Computed values

Within DFT (LDA), Y2InN3 [#139] is found to have a unit cell volume (Z = 2) of 161.8 Å³.

InGa3P4 [P-4m2] was studied in LAK, where its unit cell volume equals 178.6 Å³ and its number of formula units Z equals 1.

SrZrPbO5 [P-1] was studied in DFT-PBEsol, where its unit cell volume (16 atoms) equals 242.9 Å³ and its volume per atom equals 15.18 Å³.

Within DFT-HSE06, tetrapalladium sulfide (Pd4S) [#114] is found to have a unit cell volume (Z = 2) of 148.1 Å³.

Within DFT-HSE06, Cr8Al3B [#89] is found to have a unit cell volume of 140.3 Å³ and a number of formula units Z of 1.

Cu2GeTe2Se [#44] was studied in DFT-r2SCAN, where its unit cell volume equals 300.4 Å³ and its number of formula units Z equals 2.

Within r²SCAN+rVV10, Rb4SeS3 [#65] is found to have a unit cell volume of 1201 Å³ and a number of formula units Z of 4.

Within r²SCAN+rVV10, KTl3Cl4 [Pm-3m] is found to have a unit cell volume (8 atoms) of 254.3 Å³.